DFT results

Crystal; Space group; Theory; Result
ZrIrPdZn; F-43m; DFT (r2SCAN); cell volume V (Z = 4) 256.0 Å³
SrLa15Ni8O32; Cm; r²SCAN+U; "cell volume 1519 Å³; number of atoms in the cell 112; volume per atom 13.56 Å³"